{"compound": "amorphous BO0.33N0.78/GaN heterojunction", "method": "r²SCAN", "remark": "a learned potential made the glass", "density of the insulating layer [g/cc]": 1.763, "optical permittivity of the dielectric": 2.884}
{"compound": "amorphous Hf0.5Zr0.5O1.22N0.52 on GaN", "method": "r²SCAN", "remark": "a learned potential made the glass", "density of the insulating layer [g/cc]": 7.466, "optical permittivity of the dielectric": 5.390}
{"compound": "amorphous Mg0.6Ta0.4O1.6/4H-SiC heterojunction", "method": "r²SCAN", "remark": "a learned potential made the glass", "density of the insulating layer [g/cc]": 5.632, "optical permittivity of the dielectric": 3.326}
{"compound": "amorphous B0.9P0.1O1.6/4H-SiC heterojunction", "method": "r²SCAN", "remark": "a learned potential made the glass", "density of the insulating layer [g/cc]": 1.589, "optical permittivity of the dielectric": 1.922}
{"compound": "amorphous Tb0.7B0.3O1.5 on GaN", "method": "r²SCAN", "remark": "a learned potential made the glass", "density of the insulating layer [g/cc]": 6.713, "optical permittivity of the dielectric": 3.435}
{"compound": "amorphous Lu0.8Si0.2O0.97N0.42/GaN heterojunction", "method": "r²SCAN", "remark": "a learned potential made the glass", "density of the insulating layer [g/cc]": 8.391, "optical permittivity of the dielectric": 4.090}
{"compound": "amorphous InTaO4/GaN heterojunction", "method": "r²SCAN", "remark": "a learned potential made the glass", "density of the insulating layer [g/cc]": 7.281, "optical permittivity of the dielectric": 4.135}
{"compound": "amorphous Ga0.6La0.4O1.5/GaN heterojunction", "method": "r²SCAN", "remark": "a learned potential made the glass", "density of the insulating layer [g/cc]": 5.375, "optical permittivity of the dielectric": 3.590}
{"compound": "amorphous Er0.9Si0.1O1.13N0.28/GaN heterojunction", "method": "r²SCAN", "remark": "a learned potential made the glass", "density of the insulating layer [g/cc]": 8.412, "optical permittivity of the dielectric": 4.172}
{"compound": "amorphous B0.7Sc0.3O0.91N0.39/4H-SiC heterojunction", "method": "r²SCAN", "remark": "a learned potential made the glass", "density of the insulating layer [g/cc]": 2.349, "optical permittivity of the dielectric": 3.078}
{"compound": "amorphous Hf0.6Ta0.4O2.2 on GaN", "method": "r²SCAN", "remark": "a learned potential made the glass", "density of the insulating layer [g/cc]": 7.970, "optical permittivity of the dielectric": 3.970}
{"compound": "amorphous La0.8Sc0.2O1.5/GaN heterojunction", "method": "r²SCAN", "remark": "a learned potential made the glass", "density of the insulating layer [g/cc]": 5.677, "optical permittivity of the dielectric": 4.173}
{"compound": "amorphous Zr0.8Hf0.2O2 on 4H-SiC", "method": "r²SCAN", "remark": "a learned potential made the glass", "density of the insulating layer [g/cc]": 6.106, "optical permittivity of the dielectric": 4.510}
{"compound": "amorphous Ca0.5La0.5O0.76N0.33/4H-SiC heterojunction", "method": "r²SCAN", "remark": "a learned potential made the glass", "density of the insulating layer [g/cc]": 4.43, "optical permittivity of the dielectric": 4.54}
{"compound": "amorphous GaYO3 on 4H-SiC", "method": "r²SCAN", "remark": "a learned potential made the glass", "density of the insulating layer [g/cc]": 4.961, "optical permittivity of the dielectric": 3.523}
{"compound": "amorphous La0.8P0.2O1.7/4H-SiC heterojunction", "method": "r²SCAN", "remark": "a learned potential made the glass", "density of the insulating layer [g/cc]": 5.469, "optical permittivity of the dielectric": 3.669}
{"compound": "amorphous Ge0.5Ta0.5O1.37N0.59/4H-SiC heterojunction", "method": "r²SCAN", "remark": "a learned potential made the glass", "density of the insulating layer [g/cc]": 5.952, "optical permittivity of the dielectric": 4.068}
{"compound": "amorphous P0.8Hf0.2O1.75N0.44 on GaN", "method": "r²SCAN", "remark": "a learned potential made the glass", "density of the insulating layer [g/cc]": 3.095, "optical permittivity of the dielectric": 2.506}
{"compound": "amorphous La0.6Si0.4O1.46N0.16/4H-SiC heterojunction", "method": "r²SCAN", "remark": "a learned potential made the glass", "density of the insulating layer [g/cc]": 4.96, "optical permittivity of the dielectric": 3.58}